Calculated properties

formula  symmetry  theory  result
TlCu(SO4)2  P-3  DFT-r2SCAN  Cu atomic magnetic moment μ(Cu) 1.04 Bohr magnetons
tetragonal Fe2TiGe  P4/mmm  DFT-r2SCAN  Fe atomic magnetic moment μ(Fe) 2.65 Bohr magnetons; Ti atomic magnetic moment μ(Ti) -0.62 Bohr magnetons
triclinic PuBr2F4  P-1  r2SCAN+rVV10  Pu atomic magnetic moment μ(Pu) 3.69 Bohr magnetons; Br atomic magnetic moment μ(Br) -0.04 Bohr magnetons
Ac3I2O10  I4/mmm  DFT-r2SCAN  I atomic magnetic moment μ(I) 0.04 Bohr magnetons
monoclinic Tl2UV2S6  C2/m  DFT-r2SCAN  U atomic magnetic moment μ(U) 1.63 Bohr magnetons; V atomic magnetic moment μ(V) 1.91 Bohr magnetons
monoclinic Cd2CoNpO6  P2_1/c  r2SCAN+U  Co atomic magnetic moment μ(Co) 2.56 Bohr magnetons; Np atomic magnetic moment μ(Np) 1.19 Bohr magnetons
L10 NiCu  -  DFT-r2SCAN  Ni atomic magnetic moment μ(Ni) 0.37 Bohr magnetons
cubic CuCdCr4Se8  F-43m  DFT-r2SCAN  Cu atomic magnetic moment μ(Cu) -0.17 Bohr magnetons; Cr atomic magnetic moment μ(Cr) 2.92 Bohr magnetons
tetragonal GaCrTiO6  P4_2nm  r2SCAN+U  Cr atomic magnetic moment μ(Cr) 1.11 Bohr magnetons
rhombohedral Tl3U3ZrS8  R-3m  r2SCAN+rVV10  U atomic magnetic moment μ(U) 2.39 Bohr magnetons; Zr atomic magnetic moment μ(Zr) 0.22 Bohr magnetons
orthorhombic Y2FeRuO7  Imma  r2SCAN+U  Fe atomic magnetic moment μ(Fe) 3.95 Bohr magnetons; Ru atomic magnetic moment μ(Ru) -1.53 Bohr magnetons
orthorhombic ZrNi5  Cmmm  DFT-r2SCAN  Zr atomic magnetic moment μ(Zr) -0.07 Bohr magnetons